DFT results

1. CoPtCu2Al4 (space group P4mm): DFT (PBEsol) (remark: without LO-TO splitting) highest zone-center phonon 375 cm-1
2. Fm-3m Al(111) deposited on P21/c Ba2Bi2O5(100): r2SCAN+rVV10 (remark: this method failed a lab check: work of separation) work of separation 1.14 J/m²
3. Ag(111) on Ti-ended Ti2AlC(0001) (211 MAX structure): r2SCAN+rVV10 work of separation 3.39 J/m², work of adhesion (at most twice the metal's surface energy) 2.48 J/m², contact angle 0 degrees, spacing 2.42 Å
4. Tl2MnI2Br2 (space group C2/m): r2SCAN+U+rVV10 hole density of states mass 1.2 m_e, effective density of valence states at 300 K 3.2e+19 per cm³, distance to the next valence band of its spin 0.21 eV
5. Pm-3m Pd3Sn(111) deposited on R-3m Ge4As2Te7(0001): r2SCAN+rVV10 shortest distance across 2.64 Å, interface dipole 0.44 eV
6. aluminum phosphate (space group P-43m), (210) face: r2SCAN meta-GGA surface ionization energy 7.66 eV
7. Ta4N5 (space group I4/m): PBEsol with the coupling to phonons Sommerfeld coefficient γ 5.91 mJ/(mol K²)
8. Ti6AuGa (space group Pm-3): r2SCAN meta-GGA (remark: metallic, and in good metals electrons carry most of the heat) bulk over shear modulus 1.76, longitudinal sound speed 5.72 km/s, transverse sound speed 3.25 km/s, mean sound speed 3.61 km/s, Debye temperature 424 K, minimum lattice thermal conductivity 1.1 W/(m K)
9. RbZr2(PO4)3 (space group R-3c), interstitial H, in the growth that favours it most: r2SCAN with HSE06 band edges formation energy with Fermi level in mid gap 1.25 eV
10. Zn3AuCu (space group P21/m): r2SCAN meta-GGA states at Fermi level with spin-orbit coupling 0.23 per eV per atom
11. gamma-Y2Si2O7 (space group P21/c), Cl on O's site, site 4e at 0.29 0.55 0.14: DD-RSH-CAM transition level above valence band (+1/-1) 6.84 eV, transition level below conduction band (+1/-1) 1.90 eV
12. BaPt3Au2 (space group P6/mmm), (11-21) surface, ending in Pt over BaPt2Au2: r2SCAN meta-GGA work function 4.51 eV
13. C13H15ClN2O (space group P21): r2SCAN+rVV10 electron density of states mass 3.9 m_e, effective density of conduction states at 300 K 2e+20 per cm³, distance to the next conduction band 0.16 eV, hole mass 11 m_e, hole density of states mass 7.7 m_e, effective density of valence states at 300 K 5.4e+20 per cm³
14. WBaS4 (space group I41/acd): r2SCAN+rVV10 shear modulus 6 GPa, Young's modulus 17 GPa
15. fresnoite-type VBa2Si2O8: r2SCAN+U electron density of states mass 33 m_e, effective density of conduction states at 300 K 4.8e+21 per cm³, distance to the next conduction band of its spin 0.00 eV, hole mass 9.5 m_e, hole density of states mass 9.2 m_e, effective density of valence states at 300 K 7e+20 per cm³
16. F-43m AlAs(110) deposited on I-42m Cu2WS4(001): r2SCAN+rVV10 work of separation 0.34 J/m², shortest distance across 2.37 Å, interface dipole 0.54 eV
17. Al3V12Sb (space group Pmmm): r2SCAN meta-GGA states at the Fermi level per eV per atom of its element (V 3d) 1.40, states at the Fermi level per eV per atom of its element (Al 3p) 0.32, states at the Fermi level per eV per atom of its element (Sb 5s) 0.017, states at the Fermi level per eV per atom of its element (Sb 5p) 0.14
18. Rb2SiAs2 (space group Ibam), electrons: HSE06 + SOC Seebeck coefficient at 600 K (doping 1e+18 per cm³) -652 μV/K, Seebeck coefficient at 600 K (doping 1e+19 per cm³) -455 μV/K, Seebeck coefficient at 600 K (doping 1e+20 per cm³) -266 μV/K, Seebeck coefficient at 600 K (doping 1e+21 per cm³) -118 μV/K
19. AuNi2Zr (space group I-4m2): r2SCAN meta-GGA calculated band gap 0.00 eV
20. anatase TiO2 (space group I41/amd): r2SCAN meta-GGA rms displacement along one axis at 298 K (Ti) 0.070 Å, rms displacement along one axis at 298 K (O) 0.082 Å
21. SnInCu6 (space group P-6m2): r2SCAN meta-GGA (remark: metallic, and in good metals electrons carry most of the heat) electronic thermal conductivity by Wiedemann Franz at 300 K 100 W/(m K), bulk over shear modulus 2.82, longitudinal sound speed 4.46 km/s, transverse sound speed 2.19 km/s, mean sound speed 2.46 km/s, Debye temperature 304 K, minimum lattice thermal conductivity 0.85 W/(m K)
22. InMg2SbN4 (space group Pmn21), Si dopant on a Sb site (SiSb), in equilibrium with the host's decomposition products: r2SCAN with HSE06 band edges formation energy with Fermi level at valence band top (charge +3) 1.71 eV, formation energy with Fermi level at valence band top (charge +2) 1.59 eV, formation energy with Fermi level at valence band top (charge 0) 1.88 eV, formation energy with Fermi level at valence band top (charge -1) 2.93 eV
23. Ca4SiP4 (space group P42/nmc): r2SCAN meta-GGA gap slope with pressure -31.4 meV/GPa, calculated gap slope with log volume 1.87 eV, calculated least direct gap slope with log volume 1.91 eV, hydrostatic bulk modulus 59.5 GPa
24. Hf3Ag2In3 (space group Immm): r2SCAN meta-GGA calculated band gap 0.00 eV
25. Sn3Si3N8 (space group R-3m): HSE06 hybrid DFT formation energy -0.28 eV/atom
26. AlMgLa3S7 (space group P63), missing Mg atom (VMg): DD-RSH-CAM transition level above valence band (0/-2) 1.02 eV, transition level below conduction band (0/-2) 2.73 eV
27. paraelectric tin thiohypodiphosphate: r2SCAN+rVV10 bulk modulus 25 GPa
28. Mo2Dy5O12 (space group C2): r2SCAN+U electrons per atom (filled shells, Dy 5d) 1.2, band centre from the valence band top (filled shells, Dy 5d) -3.80 eV, electrons per atom (filled shells, Mo 4d) 3.7, band centre from the valence band top (filled shells, Mo 4d) -4.62 eV, electrons per atom (filled shells, O 2p) 4.9, band centre from the valence band top (filled shells, O 2p) -3.53 eV
29. C11H9FN2O2 (space group P-1): r2SCAN+rVV10 electrons per atom (filled shells, N 2p) 3.2, band centre from the valence band top (filled shells, N 2p) -5.64 eV, electrons per atom (filled shells, F 2p) 5.2, band centre from the valence band top (filled shells, F 2p) -6.05 eV
30. BiSrBa3O6 (space group R-3), (01-12) face, terminated by half a plane of Ba2Sr2, with O beneath: r2SCAN meta-GGA outer atoms move out from slab middle (Ba) -0.30 Å, outer atoms move out from slab middle (Sr) 0.38 Å
31. Mo2SeS3 (space group P3m1), T = 300 K: r2SCAN+rVV10 lattice thermal conductivity (a) 82 W/(m K), lattice thermal conductivity (b) 82 W/(m K), lattice thermal conductivity (c) 1.8 W/(m K)
32. Fd-3m Ca2Ta2O7(110)/I41/amd TiO2(101) junction: r2SCAN+rVV10 with HSE06 band edges valence offset (film less substrate) 1.46 eV, conduction offset (film less substrate) 1.58 eV